Within SevenNet-0 (machine-learned potential), KGdSe₂ [R3̄m, no. 166] is found to have a unit-cell volume (hexagonal axes, Z = 3) of 364.6 Å³.